{"formula": "Ru3Rh2Ag", "sg": "P3m1, trigonal", "xc": "r²SCAN", "cell volume [Å³]": 84.90, "number of atoms in the cell": 6, "volume per atom [Å³]": 14.15}
{"formula": "corundum-type In2O3", "xc": "PET-OMat-S (machine-learned potential)", "cell volume (hexagonal axes) [Å³]": 398.5, "number of atoms in the cell": 30}